Calculated properties

YLa₃As₄ in Cmmm
functional: r²SCAN+rVV10
C11: 133 GPa
C12: 25.0 GPa
C13: 63.7 GPa
C22: 173 GPa
C23: 25.0 GPa
C33: 133 GPa

Ga₂Co₃CrV₂ in Pn3̄m
functional: r2SCAN
C11: 287 GPa
C12: 146 GPa
C44: 146 GPa

ScP5 in P21/m
functional: r2SCAN
C44: 45.4 GPa
C55: 50.3 GPa
C66: 44.7 GPa
C15: -8.3 GPa
C25: 5.4 GPa
C35: -12.9 GPa

Rh₂PtCdO₆ in Cmmm
functional: r2SCAN
C44: 43.5 GPa
C55: 58.7 GPa
C66: 118 GPa

V₂Ti₂C₃ in C2/m
functional: r2SCAN
C11: 388 GPa
C12: 113 GPa
C13: 137 GPa
C22: 449 GPa
C23: 87.2 GPa
C33: 427 GPa

Hf2AlB6 in P6/mmm
functional: r2SCAN
C11: 565 GPa
C12: 104 GPa
C13: 109 GPa
C33: 397 GPa
C44: 189 GPa

KCaN₃H₆ in P2₁/c
functional: r2SCAN
C11: 20.9 GPa
C12: 8.0 GPa
C13: 14.8 GPa
C22: 27.2 GPa
C23: 13.7 GPa
C33: 67.7 GPa

Ni₄NbTi₄P₄ in I4/m
functional: r2SCAN
C16: -9.0 GPa

Sn₃Te₄ in C2/m
functional: r²SCAN+rVV10
C46: 4.1 GPa

AuCo₄La₈ in C2/m
functional: r2SCAN
C44: 6.7 GPa
C55: 20.2 GPa
C66: 0.4 GPa
C15: -0.9 GPa
C25: -0.7 GPa
C35: 11.4 GPa

SnAg₃F₇ in Cm
functional: r2SCAN
C44: 14.7 GPa
C55: 11.1 GPa
C66: 12.4 GPa
C15: 13.8 GPa
C25: 5.1 GPa
C35: 8.9 GPa

InNbHfC in P3̄m1
functional: r2SCAN
C11: 305 GPa
C12: 77.2 GPa
C13: 86.0 GPa
C33: 276 GPa
C44: 102 GPa
C14: 2.1 GPa

CoC₈O₄F₄·4H₂O in P1̄
functional: r²SCAN+U+rVV10
C11: 50.9 GPa
C12: 26.0 GPa
C13: 33.0 GPa
C22: 52.3 GPa
C23: 23.6 GPa
C33: 64.9 GPa

NiZnP₂O₇ in P2₁/c
functional: r²SCAN+U
C11: 254 GPa
C12: 106 GPa
C13: 82.9 GPa
C22: 217 GPa
C23: 79.9 GPa
C33: 190 GPa

Ga₂PdRhLa in P4/nmm
functional: r2SCAN
C11: 168 GPa
C12: 91.1 GPa
C13: 92.5 GPa
C33: 156 GPa
C44: 34.1 GPa
C66: 33.6 GPa

Al₂Ga₃V₄ in C2/m
functional: r2SCAN
C46: -8.0 GPa

C₇H₆Br₂N₄Zn in P2₁/c
functional: r²SCAN+rVV10
C46: 0.7 GPa

AlZr₃B₄ in Pmmm
functional: r2SCAN
C11: 431 GPa
C12: 107 GPa
C13: 83.5 GPa
C22: 318 GPa
C23: 130 GPa
C33: 285 GPa

Cu₂Sr₂TeSF₂ in P4mm
functional: r2SCAN
C11: 129 GPa
C12: 26.8 GPa
C13: 47.9 GPa
C33: 84.9 GPa
C44: 23.9 GPa
C66: 20.1 GPa

IrRh₂S₆ in C2/m
functional: r2SCAN
C46: 7.7 GPa

Ca2ZrNbN4 in P2/m
functional: r2SCAN
C11: 405 GPa
C12: 94.2 GPa
C13: 86.6 GPa
C22: 394 GPa
C23: 89.3 GPa
C33: 370 GPa

SnAl₃Zn₄Ba₂ in P4̄m2
functional: r2SCAN
C11: 90.8 GPa
C12: 21.7 GPa
C13: 38.5 GPa
C33: 85.9 GPa
C44: 35.4 GPa
C66: 30.4 GPa

Nb₂MnMg₂O₈ in C2/c
functional: r²SCAN+U
C11: 223 GPa
C12: 95.9 GPa
C13: 97.2 GPa
C22: 228 GPa
C23: 98.9 GPa
C33: 264 GPa

BiZnAu₅ in P4/mmm
functional: r2SCAN
C11: 129 GPa
C12: 105 GPa
C13: 94.8 GPa
C33: 143 GPa
C44: 26.0 GPa
C66: 40.4 GPa